- Tl$_5$Pu$_3$O$_{12}$ [P$\bar{6}$2m]: r2SCAN+U calculated E$_{CBM}$ − E$_{VBM}$ in the gapped spin channel 1.94 eV
- Ag$_6$(PF$_6$)F$_6$ [R$\bar{3}$]: r²SCAN calculated E$_{CBM}$ − E$_{VBM}$ in the gapped spin channel 1.76 eV